First-principles data

| formula | functional | remark | result |
|---|---|---|---|
| V2AlC(0001) [P63/mmc]/B13C2(0001) [R-3m] stack | r2SCAN+rVV10 | - | work of separation 5.80 J/m²; shortest distance across 2.15 Å; contact potential 0.01 eV |
| NaTlO2(10-14) [R-3m]/Ca2Si(100) [Pnma] stack | r2SCAN+rVV10 | - | work of separation 1.23 J/m²; shortest distance across 2.17 Å; interface dipole 1.28 eV |
| Pt2Si(100) [I4/mmm]/TiC(100) [Fm-3m] stack | r2SCAN+rVV10 | - | work of separation 2.53 J/m²; shortest distance across 1.85 Å; contact potential 0.80 eV |
| SrO(100) [Fm-3m]/Y3GaO6(110) [Cmc21] stack | r2SCAN+rVV10 | - | work of separation 1.12 J/m²; shortest distance across 2.23 Å; interface dipole -0.615 eV |
| R3m NiS(10-11) on P41212 Ti5Si4(001) | r2SCAN+rVV10 | - | work of separation 3.03 J/m²; shortest distance across 2.21 Å; contact potential 1.87 eV |
| Hf2Si(001) [I4/mcm]/GaP(110) [F-43m] stack | r2SCAN+rVV10 | this method failed a lab check: work of separation | work of separation 2.95 J/m² |
| Fm-3m ThP(100) on I-4 Cu2ZnGeTe4(001) | r2SCAN+rVV10 | this method failed a lab check: work of separation | work of separation 1.55 J/m² |
| CuGaTe2(110) [I-42d]/TlI(010) [Cmcm] stack | r2SCAN+rVV10 | - | work of separation 0.255 J/m²; shortest distance across 2.71 Å; interface dipole 0.593 eV |
| Ba4Ta2O9(10-10) [P63/m]/Al2O3(100) [C2/m] stack | r2SCAN+rVV10 | - | work of separation 0.50 J/m²; shortest distance across 1.93 Å; interface dipole -2.33 eV |
| Mg4Ta2O9(0001) [P-3c1]/MgS(100) [Fm-3m] stack | r2SCAN+rVV10 | - | work of separation 0.651 J/m²; shortest distance across 2.09 Å; interface dipole -1.13 eV |
| W(110) [Pm-3n]/ZnTe(110) [F-43m] stack | r2SCAN+rVV10 | this method failed a lab check: work of separation | work of separation 2.06 J/m² |
| Bi(01-15) [R-3m]/BaHCl(001) [P4/nmm] stack | r2SCAN+rVV10 | this method failed a lab check: work of separation | work of separation 0.236 J/m² |
| Rh(100) [Fm-3m]/Co(100) [Fm-3m] stack | r2SCAN+rVV10 | - | work of separation 4.63 J/m²; shortest distance across 2.30 Å; contact potential 0.70 eV |
| Mo3Si(100) [Pm-3n]/BaTiF6(01-12) [R-3m] stack | r2SCAN+rVV10 | this method failed a lab check: work of separation | work of separation 0.69 J/m² |
| Pd4S(001) [P-421c]/Cu(110) [Fm-3m] stack, lattice match 4 | r2SCAN+rVV10 | - | work of separation 3.71 J/m²; shortest distance across 2.42 Å; contact potential 0.269 eV |
| TiN(001)/Be(0001) interface | r2SCAN+rVV10 | this method failed its lab check | work of separation 1.79 J/m²; work of adhesion (at most twice the metal's surface energy) 1.79 J/m²; contact angle 96 degrees |
| P63/mmc Hf(0001) on P-3m1 Ta2C(0001), fit 2 | r2SCAN+rVV10 | - | work of separation 5.15 J/m²; shortest distance across 3.07 Å; contact potential -0.340 eV |
| Pnma LaYO3(001) on F-43m InAs(110) | r2SCAN+rVV10 | - | work of separation 1.30 J/m²; shortest distance across 2.16 Å; interface dipole -1.51 eV |
| AlAs(110) [F-43m]/InGaAs2(112) [P-4m2] [zincblende (110)] stack | r2SCAN+rVV10 | - | work of separation 1.71 J/m²; shortest distance across 2.45 Å; interface dipole 0.0431 eV |
| Fm-3m Co(100) on I-42m Ag2BaGeS4(001) | r2SCAN+rVV10 | this method failed a lab check: work of separation | work of separation 1.52 J/m² |
| PtCoO2(01−12)/Pt(111) interface | r2SCAN+rVV10 | - | work of separation 2.37 J/m²; work of adhesion (at most twice the metal's surface energy) 2.37 J/m²; contact angle 83 degrees; spacing 1.90 Å |
| 4H-structured SiC(10−10)/CuZn(110) interface | r2SCAN+rVV10 | this method failed its lab check | work of separation 2.60 J/m²; work of adhesion (at most twice the metal's surface energy) 2.60 J/m²; contact angle 52 degrees |
| NiWO4(120) [P2/c]/Al2O3(01-12) [R-3c] stack, lattice match 2 | r2SCAN+rVV10 | - | work of separation 1.47 J/m²; shortest distance across 1.85 Å; interface dipole 1.24 eV |
| Pnma Sb2Se3(100) on Cmc21 Sr2Nb2O7(010) | r2SCAN+rVV10 | - | work of separation 0.30 J/m²; shortest distance across 2.85 Å; interface dipole 0.07 eV |